formula	symmetry	method	net moment [μB per atom]
Mn₃Ti₂Zr	R3m, #160	r2SCAN	0.7
Co₂GeB	P6̄m2, #187	r2SCAN	0.0
AgY₂PO₂	P6₃/mmc, #194	r2SCAN	0.0
Ti3V3Pt2	Pmm2	r2SCAN	0.0